Computed values

cubic double perovskite Ba<sub>2</sub>YbTaO<sub>6</sub> was studied in PBEsol, where its unit cell volume equals 584.8 Å³ and its number of formula units Z equals 4.

Within TM, Ca<sub>2</sub>ScBiO<sub>6</sub> (Fm-3m) is found to have a unit cell volume (40 atoms) of 550.7 Å³.